Calculated properties

PdAuCuSn2 (P3m1, #156) by BEEF-vdW => unit-cell volume 100.7 Å³, number of atoms in the cell 5
ordered In0.25Ga0.25Al0.5Sb (Cm, #8) by DFT-PBEsol => unit-cell volume 485.8 Å³, number of atoms in the cell 16
TaC2O6 (P1, #1) by r2SCAN+rVV10 => unit-cell volume (72 atoms) 929.5 Å³
cubic perovskite caesium magnesium chloride by DFT-PBEsol => unit-cell volume 127.2 Å³, number of formula units Z 1, volume per atom 25.44 Å³